Simulation summary

1. Ba₄Mg(CN₂)₄F₂ [P2₁/c, no. 14]: HSE06 net magnetization 0.00 μ_B/atom
2. Al3PSb2 [I-4m2], -4.5% biaxial strain in the (001) plane, other dimensions held: r2SCAN calculated direct gap E_g,dir 1.073 eV
3. Zn4In2O7 [P63/mmc]: HSE06 calculated lowest direct bandgap 2.27 eV
4. NaY(PO4)F [C2/m], (001) surface, ending in half a plane of Na2O2 over PO: r2SCAN surface energy 0.72 J/m^2
5. Ba₂Pt₃Sn₄Ge [P4̄m2, no. 115], 119Sn Mössbauer spectroscopy: r2SCAN mean isomer shift δ with respect to CaSnO₃ or SnO₂ 1.90 mm/s
6. CoPdNi₄ [C2/m, no. 12], +1.5% [100] uniaxial strain: HSE06 calculated band-gap energy 0.00 eV
7. Gd5Fe2B6 [R-3m]: r2SCAN zz component of the Fe electric-field-gradient tensor in its principal axis system 0.07 ×10²¹ V/m², asymmetry parameter η of the Fe EFG tensor 0.00, zz component of the B electric-field-gradient tensor in its principal axis system 0.39 ×10²¹ V/m², asymmetry parameter η of the B EFG tensor 0.48, unsigned quadrupole coupling constant (QCC) of B 0.386 MHz, maximum boron nuclear quadrupole resonance (NQR) frequency 0.200 MHz
8. fluorite-type NiSi₂(110)/cubic LaAlO₃(110) interface: r2SCAN+rVV10 shortest interfacial contact distance 1.69 Å, interface dipole barrier 0.87 eV
9. Zr₄CoAg [P4/mmm, no. 123]: r2SCAN ρλ product along the least favorable axis 65.3 ×10⁻¹⁶ Ω m²
10. SrSnSb2O8 [C2/m]: GW (G0W0@r2SCAN) calculated direct gap E_g,dir 3.929 eV
11. SrIrCu [Imma, no. 74]: r2SCAN modulus of elasticity in shear 40.3 GPa, Young's modulus 107 GPa, Poisson's ratio (μ) 0.33, theoretical density 10.2 g/cm^3, bulk modulus of elasticity 102 GPa, universal elastic anisotropy (A_U) 0.51
12. V6Ge2P [P-62m]: r2SCAN occupation n_3d per V atom 4.0, centre of gravity of the occupied V 3d states with respect to the Fermi energy -1.80 eV, occupation n_4s per Ge atom 1.4, centre of gravity of the occupied Ge 4s states with respect to the Fermi energy -9.57 eV, occupation n_4p per Ge atom 3.2, centre of gravity of the occupied Ge 4p states with respect to the Fermi energy -3.61 eV
13. Gd₄Ru₆O₁₉ [I23, no. 197]: r2SCAN net magnetization 1.24 μ_B/atom
14. Ir₄Al₅ [P1̄, no. 2], in the Ag₄Al₅ lattice: BEEF-vdW DOS near E_F (about ±0.2 eV) 0.769 states/eV per atom
15. KLiMnI₄ [I4̄, no. 82]: r2SCAN+U+rVV10 calculated band-gap energy 3.43 eV
16. Al₀.₆Sr₀.₄O₁.₃–GaN interface: dielectric-dependent PBE0 (remark: a learned potential made the glass) calculated insulator band gap 6.157 eV
17. TlCuFe₂Se₂S₂ [Pm, no. 6]: r2SCAN theoretical density 5.00 g/cm^3, cohesive energy of the solid 3.75 eV per atom
18. KRaYB₆O₁₂ [R3, no. 146]: r2SCAN in-plane (ab) hole effective mass 7.0 m_e, m_h* (∥ c) 37 m_e
19. TaFe₃Ru₄ [P6̄m2, no. 187], double counting: fixed, bands: r2scan, kelvin: 600: r2SCAN+DMFT at 600 K with a fixed double counting, paramagnetic gap in the paramagnetic DMFT spectral function 0.0 eV, max. long-lived local moment m_z (DMFT, PM phase) 0.70 μ_B, largest instantaneous local magnetic moment along one axis from DMFT 2.00 μ_B
20. Cu₃NbSe₂S₂ [Cmm2, no. 35], nitrogen on the sulfur site (NS): DD-RSH-CAM transition level ε(+1/0) measured from the VBM 0.68 eV, transition level ε(+1/0) measured down from the CBM 2.10 eV, transition level ε(0/−1) measured from the VBM 1.19 eV, transition level ε(0/−1) measured down from the CBM 1.58 eV
21. I-4 Ni3P(110) on P4/nmm LaOCl(001): r2SCAN+rVV10 shortest interfacial contact distance 2.34 Å, interface dipole barrier 0.77 eV
22. CoGaAl₂ [Cmcm, no. 63], -3% isotropic strain within the (010) plane: r2SCAN+rVV10 DOS near E_F (about ±0.2 eV) 0.303 states/eV per atom, strain energy 16.71 meV per atom, mean in-plane stress σ_∥ (positive = tensile) -6.922 GPa
23. Mn6Ge2P [P-62m], (10-10) surface, 5.5 Å film: MACE-MPA-0 (machine-learned potential) surface energy 1.62 J/m^2
24. antiperovskite Sr₃BiN, native bismuth interstitial (Biᵢ), at the allowed chemical potentials that minimize its formation energy: r2SCAN+rVV10 with HSE06 band edges charge-state +1 formation energy (E_F at the VB maximum) 4.06 eV, charge-state -1 formation energy (E_F at the VB maximum) 4.43 eV